First-principles data

## GaRh5Sc2 (No. 55)
r2SCAN results
magnitude of the Ga quadrupole coupling constant: 15.9 MHz
highest nuclear quadrupole resonance frequency of gallium: 9.18 MHz

## Al2PdPt (No. 225)
EAM (force field) results
softest optical mode frequency at q = 0 (negative if unstable): 99.17 cm-1

## Al2As2BiIn (No. 6), on the lattice of InAl2As2Sb
r2SCAN0 results
calculated energy band gap: 1.11 eV

## Ca2Ta2O7 (C2/m), (110) surface, 16.3 Å film
HSE06 results
calculated Eg (direct): 5.700 eV

## CuHfPdPt (No. 119)
r2SCAN results
electric field gradient asymmetry η at the hafnium nucleus: 0.00
Pd-site Vzz: 4.58 ×10²¹ V/m²
electric field gradient asymmetry η at the palladium nucleus: 0.00

## Br4Cl2Cs2Te (No. 139)
PBEsol results
effective mass of electrons: 0.45 m0

## FrSeO2F (P21/m)
r2SCAN results
electron effective mass for density of states calculations: 4.3 m0
effective density of states for electrons at T = 300 K: 2.2e+20 cm^-3
energy separation to the next conduction band: 0.03 eV
hole effective mass: 5.3 m0
hole DOS mass mdh: 4.9 m0
valence-band effective DOS at 300 K: 2.8e+20 cm^-3

## GeMgNa2Se4 (No. 121)
r2SCAN results
V/N: 23.8 Å³ per atom

## PtCr2O8 (C2/m)
r2SCAN+rVV10 results
Cr-site Vzz: 2.61 ×10²¹ V/m²
electric field gradient asymmetry η at the chromium nucleus: 0.39
magnitude of the Cr quadrupole coupling constant: 9.48 MHz
highest nuclear quadrupole resonance frequency of chromium: 4.86 MHz

## La2Ir2Ag (Immm)
r2SCAN results
remark: elastically unstable
elastic constant C44: 13.3 GPa
elastic constant C55: 26.0 GPa
elastic constant C66: -3.3 GPa

## As4Cd2Ge (No. 62), Sb_Cd center, 1 in 8
PBEsol results
remark: doubtful
energy of substitution: 1.17 eV

## IrSe4Sn (No. 12)
r2SCAN+rVV10 results
modulus of rigidity (G): 20.3 GPa
Young's modulus of elasticity: 53.4 GPa
Poisson ratio: 0.32
ρ: 7.48 g/cm^3
bulk modulus (K): 43.5 GPa
universal anisotropy index A^U: 4.8